| Formula | Space group | Functional | Average relative linewidth ⟨Γ/ω⟩ at 300 K from the r2SCAN phonon Boltzmann equation [%] |
|---|---|---|---|
| triclinic Tl3GeTe3 | P-1, triclinic | Boltzmann equation in r2SCAN+rVV10 | 11.27 |